Simulation summary

NiAuAg₂ (R3m, no. 160); EAM (force field); volume of the conventional unit cell (hexagonal axes, 12 atoms): 189.3 Å³
SrPd₂In (P6₃/mmc, no. 194); r²SCAN+rVV10; volume of the conventional unit cell (Z = 2): 185.8 Å³